crystal & symmetry & functional & calculated band gap [eV] \\
\hline
Cl6 Cs2 Li1 Rh1 & P3̄m1, trigonal & r2SCAN+rVV10 & 2.07 \\
Hg2 Na1 O4 Sc1 & P2/m, monoclinic & HSE06 & 3.52 \\